| formula | space group | theory | result |
|---|---|---|---|
| rhombohedral In2Ir3Hf2 | R-3m, rhombohedral | r²SCAN | electron occupation of the 5d subshell per hafnium atom 2.9; normalized first moment of the occupied Hf 5d projected density of states about E_F -3.40 eV; electron occupation of the 5d subshell per iridium atom 8.0; normalized first moment of the occupied Ir 5d projected density of states about E_F -3.16 eV; electron occupation of the 5s subshell per indium atom 1.1; normalized first moment of the occupied In 5s projected density of states about E_F -6.57 eV |
| tetragonal TbPS4 | I41/acd, tetragonal | r²SCAN | electron occupation of the 5d subshell per terbium atom 1.7; electron occupation of the 3p subshell per phosphorus atom 2.8; electron occupation of the 3p subshell per sulfur atom 4.6; band center ε_3p − E_VBM of occupied S states -2.29 eV |
| orthorhombic CrY4OS6 | Pmn21, orthorhombic | r²SCAN | electron occupation of the 4d subshell per yttrium atom 1.4; band center ε_4d − E_VBM of occupied Y states -4.08 eV; electron occupation of the 3d subshell per chromium atom 4.7; band center ε_3d − E_VBM of occupied Cr states -2.29 eV; electron occupation of the 2p subshell per oxygen atom 4.9; band center ε_2p − E_VBM of occupied O states -5.19 eV |
| Sc6NbTe2 | P-62m | r²SCAN | electron occupation of the 5p subshell per tellurium atom 4.6; normalized first moment of the occupied Te 5p projected density of states about E_F -4.75 eV |